Within PET-MAD-S 1.6 (machine-learned potential), ZrZn5 [Cmmm] is found to have a volume of the unit cell of 187.9 Å³, a number of formula units Z of 2 and a volume per atom of 15.66 Å³.
Within rSCAN, LaPtSn [P-62m] is found to have a volume of the unit cell (9 atoms) of 214.7 Å³.
Within MACE-MPA-0 (machine-learned potential), ordered Ga0.5Al0.5Sb [No. 8] is found to have a volume of the unit cell (24 atoms) of 715.3 Å³ and a volume per atom of 29.81 Å³.
Within DFT-PBE, Fe1 Ir1 Ni1 Pd1 [No. 47] is found to have a volume of the unit cell (4 atoms) of 53.46 Å³ and a volume per atom of 13.36 Å³.
Au1 Nb1 [No. 67] was studied in MACE-MPA-0 (machine-learned potential), where its volume of the unit cell equals 143.7 Å³ and its number of formula units Z equals 4.
Within AM05+U, Ag3 Nb1 S4 [No. 215] is found to have a volume of the unit cell of 211.8 Å³, a number of atoms in the cell of 8 and a volume per atom of 26.47 Å³.
Within DFT-r2SCAN, Al13 Be2 Na1 Ni6 O36 Sc1 Sr1 [No. 6] is found to have a volume of the unit cell (Z = 1) of 550.2 Å³ and a volume per atom of 9.170 Å³.
Pt5InAs [P4/mmm] was studied in AM05, where its volume of the unit cell equals 112.5 Å³ and its number of atoms in the cell equals 7.
Within r2SCAN+rVV10, C16H12BrNO3 [P-1] is found to have a volume of the unit cell of 662.0 Å³, a number of formula units Z of 2 and a volume per atom of 10.03 Å³.
Within DFT (LDA), MoPt3 [I4/mmm] is found to have a volume of the unit cell (Z = 2) of 117.3 Å³ and a volume per atom of 14.66 Å³.
Ge2 La1 Ni2 [No. 139] was studied in PET-OMAD-S (machine-learned potential), where its volume of the unit cell (10 atoms) equals 168.9 Å³.
Within DFT-r2SCAN, H7 Ir2 Zr1 [No. 5] is found to have a volume of the unit cell of 406.8 Å³ and a number of atoms in the cell of 40.
Within BEEF-vdW, Pb2ZnO2Br2 [C2/m] is found to have a volume of the unit cell of 328.1 Å³ and a number of formula units Z of 2.
Within PET-OMat-S (machine-learned potential), Sr2MgSb2 [Cmc21] is found to have a volume of the unit cell (Z = 4) of 694.2 Å³.
Within PET-OMat-S (machine-learned potential), InAlN2 [P3m1] is found to have a volume of the unit cell (4 atoms) of 53.00 Å³.
Cr1 O6 Si2 Sr1 [No. 15] was studied in DFT-r2SCAN, where its volume of the unit cell equals 482.4 Å³ and its number of atoms in the cell equals 40.